Within r2SCAN+rVV10 with HSE06 band edges, a film of Al₂TiO₅(010) on ZnSe(110) is found to have a valence band offset Ev(Al₂TiO₅) − Ev(ZnSe) of -2.70 eV and a conduction band offset Ec(Al₂TiO₅) − Ec(ZnSe) of -0.32 eV.